Calculated properties

Compound  Symmetry  Functional  Result
Ti$_{3}$Zr$_{2}$Ge$_{4}$  P2$_{1}$/c  DFT (r2SCAN)  resistivity times mean free path along worst axis 29.4 ×10⁻¹⁶ Ω m²
PdLa$_{2}$Ca  Cmcm  DFT (r2SCAN)  resistivity times mean free path along worst axis 34.8 ×10⁻¹⁶ Ω m²; spin polarisation of current 3 %
La2Rh4AgSb3  P-4m2  DFT (r2SCAN)  resistivity times mean free path along worst axis 47.7 ×10⁻¹⁶ Ω m²
Au5Bi  Cmmm  DFT (r2SCAN)  resistivity times mean free path along worst axis 16.0 ×10⁻¹⁶ Ω m²
AgRh$_{2}$Mg$_{2}$Sc$_{5}$  P4/mbm  DFT (r2SCAN)  resistivity times mean free path along worst axis 29.3 ×10⁻¹⁶ Ω m²
SnIn$_{2}$NiTe  P4/mmm  r2SCAN+rVV10  resistivity times mean free path along worst axis 44.3 ×10⁻¹⁶ Ω m²
AuBaN  C2/m  r2SCAN+rVV10  resistivity times mean free path along worst axis 282 ×10⁻¹⁶ Ω m²
Ca$_{5}$GeSi$_{2}$  I4/mcm  DFT (r2SCAN)  resistivity times mean free path along worst axis 172 ×10⁻¹⁶ Ω m²
Zn$_{16}$AgZr$_{2}$  R3m  DFT (r2SCAN)  resistivity times mean free path along worst axis 22.0 ×10⁻¹⁶ Ω m²
Ca2Ni3PtGe4  P-4m2  DFT (r2SCAN)  resistivity times mean free path along worst axis 47.4 ×10⁻¹⁶ Ω m²; spin polarisation of current 14 %
CaAu2Zn3  C2/m  DFT (r2SCAN)  resistivity times mean free path along worst axis 29.9 ×10⁻¹⁶ Ω m²
MgCoB  P4/nmm  DFT (r2SCAN)  resistivity times mean free path along worst axis 27.1 ×10⁻¹⁶ Ω m²
Ni$_{5}$Ca$_{2}$Sb$_{3}$  Cmc2$_{1}$  DFT (r2SCAN)  resistivity times mean free path along worst axis 68.0 ×10⁻¹⁶ Ω m²
La4Co2Rh  I-42d  DFT (r2SCAN)  resistivity times mean free path along worst axis 30.4 ×10⁻¹⁶ Ω m²
PtPd$_{8}$Sb$_{2}$  Immm  DFT (r2SCAN)  resistivity times mean free path along worst axis 19.0 ×10⁻¹⁶ Ω m²
Zn$_{3}$NiLa$_{2}$Ge$_{4}$  P$\bar{4}$m2  DFT (r2SCAN)  resistivity times mean free path along worst axis 46.1 ×10⁻¹⁶ Ω m²
Ba2Mg17  R-3m  DFT (r2SCAN)  resistivity times mean free path along worst axis 23.5 ×10⁻¹⁶ Ω m²
GaRhCaGe$_{2}$  I$\bar{4}$m2  DFT (r2SCAN)  resistivity times mean free path along worst axis 30.3 ×10⁻¹⁶ Ω m²
Ti2TlC  P63/mmc  DFT (r2SCAN)  resistivity times mean free path along worst axis 83.7 ×10⁻¹⁶ Ω m²
NiCuSb4  P21/c  DFT (r2SCAN)  resistivity times mean free path along worst axis 15.6 ×10⁻¹⁶ Ω m²
AuRa$_{2}$  Pnnm  DFT (r2SCAN)  resistivity times mean free path along worst axis 48.5 ×10⁻¹⁶ Ω m²
SnIn$_{3}$  I4/mmm  DFT (r2SCAN)  resistivity times mean free path along worst axis 8.75 ×10⁻¹⁶ Ω m²
Sn$_{7}$Nb$_{10}$  P$\bar{3}$1m  DFT (r2SCAN)  resistivity times mean free path along worst axis 21.6 ×10⁻¹⁶ Ω m²
ScLa$_{2}$Ca  P4/mmm  DFT (r2SCAN)  resistivity times mean free path along worst axis 20.7 ×10⁻¹⁶ Ω m²; spin polarisation of current 15 %